Computed values

Formula  Symmetry  Theory  Remark  Result
CuNiRu  I4mm  r2SCAN  -  unit cell volume (Z = 2) 71.62 Å³
Co2Pt2Ni5  C2/m  HSE12  doubtful: the cell isn't fully relaxed  unit cell volume (18 atoms) 233.6 Å³
MgY2Ni  Cmmm  r2SCAN  -  volume of the conventional unit cell 188.3 Å³; number of formula units Z 2
La2Pb2SO3Cl2  Pm  HSE06  -  unit cell volume (Z = 1) 242.8 Å³